First-principles data

triclinic Ca3Ti2Ir2O12 (P1) / r²SCAN+rVV10 / conventional cell volume: 219.1 Å³ / number of atoms in the cell: 19
IrAgCu2 (P2/m) / r2SCAN meta-GGA / unit cell volume (Z = 1): 54.94 Å³
cubic CdPd (Pm-3m) / r2SCAN meta-GGA / volume of the conventional unit cell (Z = 1): 34.03 Å³ / volume per atom: 17.01 Å³
rhombohedral P (R-3m) / DFT-LDA / cell volume V (hexagonal axes, 24 atoms): 515.1 Å³